{"formula": "PbAl(OH)2F3", "sg": "P-1", "case": "at 300 K", "xc": "r²SCAN+rVV10", "κph ∥ a [W/m-K]": 3.1, "κL along b [W/m-K]": 2.3, "κL along c [W/m-K]": 2.8}
{"formula": "Ir₅CuAl₄", "sg": "P4/mmm, no. 123", "case": "cell parameters taken from Ni₅CuAl₄", "xc": "DFT (PBEsol)", "density of electronic states g(E) within roughly 0.2 eV on either side of the Fermi level [states/eV per atom]": 0.241}
{"formula": "CsIn₄Br₅", "sg": "I4/mmm, no. 139", "xc": "r²SCAN+rVV10", "principal EFG component Vzz at the Cs site [×10²¹ V/m²]": 8.30, "ηQ(Cs)": 0.00, "magnitude of the Cs quadrupole coupling constant [MHz]": 0.688, "highest nuclear quadrupole resonance frequency of cesium [MHz]": 0.148}
{"formula": "Al₂Te₅", "sg": "C2/m, no. 12", "case": "tellurium vacancy defect, on the 4i (0.41, 0, 0.12) site", "xc": "r²SCAN+rVV10 with HSE06 band edges", "remark": "further charges may be stable", "FWHM at 300 K of the luminescence from hole capture by a centre of charge -1 [eV]": 0.33}
{"formula": "GdCuF₆", "sg": "R3̄m, no. 166", "case": "cell parameters taken from LaCuF₆", "xc": "r²SCAN0", "net spin moment [μ_B/atom]": 1.12}
{"formula": "Pb2Te3", "sg": "C2/c", "xc": "r²SCAN + SOC", "remark": "The undoped crystal's own electrons and holes change the coefficient by 10 μV/K or more up to 10¹⁸ per cm³ at 300 K, up to 10¹⁹ at 600 K and up to 10²⁰ at 900 K, and the second set's often at heavier doping and lower temperature too. Those values hang on the gap, and on giving electrons and holes the same relaxation time. r2SCAN usually makes a gap too narrow. HSE06 gives these bands a gap of 0.42 eV", "undoped Seebeck coefficient along the best-conducting direction at 300 K [μV K⁻¹]": 176, "undoped Seebeck coefficient along the best-conducting direction at 600 K [μV K⁻¹]": 131, "undoped Seebeck coefficient along the best-conducting direction at 900 K [μV K⁻¹]": 107, "300 K undoped thermopower along the axis of second-highest σ [μV K⁻¹]": -310, "600 K undoped thermopower along the axis of second-highest σ [μV K⁻¹]": -130, "900 K undoped thermopower along the axis of second-highest σ [μV K⁻¹]": -69}
{"formula": "La₃N₂Se", "sg": "P3̄m1, no. 164", "xc": "r2SCAN meta-GGA", "density [g/cm³]": 6.74, "energy above the convex hull of competing phases [meV/atom]": -5, "cohesive energy [eV/atom]": 5.76, "density of states at the Fermi level [per eV per atom]": 0.23}
{"formula": "SiO₂", "sg": "C2/m, no. 12", "experiment": "SiO2 (α-quartz, P3121): formation enthalpy -911 kJ/mol, or -3.15 eV/atom (298 K)", "xc": "optB88-vdW", "remark": "doubtful: it includes the strain energy of another functional's geometry", "E_form [eV/atom]": -2.71}